Computed values

compound; symmetry; theory; result
SrIr2GeSi; P4/nmm; r2SCAN meta-GGA; "conventional cell volume 180.9 Å³; number of formula units Z 2; volume per atom 18.09 Å³"
InGaAl2P4; I-42m; r2SCAN+rVV10; "unit cell volume 343.6 Å³; number of atoms in the cell 16"